First-principles data

Q: What does r2SCAN+rVV10 give for ordered SrSe₀.₈S₀.₂ (space group I4/mmm, #139) (temperature: 300 K)?
A: The phonon frequency below which 50% of the heat is carried is 68 cm⁻¹ and the phonon frequency below which 90% of the heat is carried is 123 cm⁻¹.

Q: What does r2SCAN+rVV10 give for RbTbS₂ (space group R3̄m, #166) (temperature: 300 K)?
A: The phonon frequency below which 50% of the heat is carried is 57 cm⁻¹ and the phonon frequency below which 90% of the heat is carried is 106 cm⁻¹.